DFT results

B4O5S (P1); r2SCAN+rVV10; M_tot: 0.00 μB per formula unit
Y12Co6Te (Im-3); r²SCAN; M_tot: 1.96 μB per formula unit
Pb4TiSn2TeO13 (P2_1); r2SCANh; M_tot: 0.00 μB per formula unit
In3Hf4Ta3O20 (P-1); r2SCANh; M_tot: 0.00 μB per formula unit
Pd3NiCu2 (P4/mmm); HSE06; M_tot: 1.44 μB per formula unit
NiHfSe4 (P2); r2SCAN+rVV10; M_tot: 0.00 μB per formula unit
lanthanum chloride (P6_3/mmc); r²SCAN; M_tot: 0.00 μB per formula unit
potassium trichloride (Pbca); r2SCAN+rVV10; M_tot: 0.00 μB per formula unit